First-principles data

Im-3m Li(100) on R-3m BaTiF6(11-20) by r2SCAN+rVV10 with HSE06 band edges (remark: this method failed a lab check: a barrier's change between two metals on one substrate) => barrier height ΦBn 0.43 eV, barrier height ΦBp 6.21 eV
orthorhombic Cu2ZnSiS4, P(Si), defect formation energy minimized over growth conditions by r2SCAN with HSE06 band edges => energy of defect formation with the Fermi level at the gap centre 1.41 eV
rhombohedral bismuth nickel telluride (BiNi2Te2) (R-3m, no. 166) by r2SCAN+rVV10 => Bi-site Vzz 21.1 ×10²¹ V/m², ηQ(Bi) 0.00, magnitude of CQ(Bi) 215 MHz, highest nuclear quadrupole resonance frequency of bismuth 35.8 MHz, Ni-site Vzz 0.55 ×10²¹ V/m², ηQ(Ni) 0.00
monoclinic niobium carbide (Nb8C) (P21/m, no. 11) by r2SCAN => crystal density 8.32 g cm⁻³, ΔE vs. competing phases 30 meV atom⁻¹, cohesive energy per atom 6.73 eV atom⁻¹, DOS(EF) 1.07 per eV per atom
monoclinic Ga6PAs4Sb (Cm, no. 8), neutral P(As) (site 2 of 4), supercell of 36 atoms by r2SCAN => average nearest-neighbor outward relaxation at the defect site -0.062 Å, maximum displacement of a host atom from its unrelaxed position 0.068 Å
orthorhombic Fe2GeO5 (Pnnm, no. 58) by r2SCAN+U => maximum local magnetic moment 3.95 Bohr magnetons, net magnetization 0.00 T, magnetic energy difference ΔE = E_other − EFM (lowest-energy other order) -129 meV per magnetic atom
Zr5Al2Sb (I4/mcm) by r2SCAN => density of states at the Fermi level with spin-orbit coupling 0.97 per eV per atom
orthorhombic lithium osmium bromide (Li3OsBr8) (C222, no. 21) by HSE06 => computed minimum direct band gap 0.81 eV